DFT results

r²SCAN run on AgGa2Al6 (C2/c, no. 15) finished: R at λ = 450 nm = 84 %, R at λ = 550 nm = 84 %, R at λ = 633 nm = 84 %, R at λ = 650 nm = 84 %
r²SCAN run on V3Mn (Cmcm, no. 63) finished: R at λ = 450 nm = 52 %, R at λ = 550 nm = 55 %, R at λ = 633 nm = 56 %, R at λ = 650 nm = 56 %